DFT results

formula & symmetry & system & functional & longest Rb bond length in the first coordination shell [angstrom] & lattice strain perpendicular to the (001) planes [%] \\
\hline
Rb₃CuI₂ & Immm, #71 & (001) plane strained biaxially by +0.5% & HSE & 3.722 & -0.399 \\